First-principles data

At the revTPSS level, wurtz-stannite AgCd2GaS4 shows a unit cell volume of 378.7 Å³ and a number of formula units Z of 2.

According to DFT (LDA), orthorhombic SbNbSe4 in Cmmm has a volume of the conventional unit cell of 307.1 Å³ and a number of formula units Z of 2.

At the DFT-r2SCAN level, rhombohedral Ga2PAs in R-3m shows a unit cell volume (hexagonal axes) of 520.6 Å³ and a number of atoms in the cell of 24.

At the LAK level, Nb2AlC MAX phase in P63/mmc shows a unit cell volume of 118.8 Å³, a number of atoms in the cell of 8 and a volume per atom of 14.85 Å³.

According to DFT-r2SCAN, hexagonal BaMo3Te3 in P63/m has a cell volume V (14 atoms) of 371.6 Å³ and a volume per atom of 26.54 Å³.

At the DFT-r2SCAN level, monoclinic HfMo2O6 in P21/c shows a unit cell volume (18 atoms) of 206.8 Å³ and a volume per atom of 11.49 Å³.

At the r2SCAN+rVV10 level, triclinic C12H26N8O10Pt in P-1 shows a volume of the conventional unit cell (Z = 1) of 503.3 Å³ and a volume per atom of 8.830 Å³.

At the DFT-r2SCAN level, trigonal cesium hexachlorotitanate in P-3m1 shows a cell volume V (9 atoms) of 268.8 Å³ and a volume per atom of 29.87 Å³.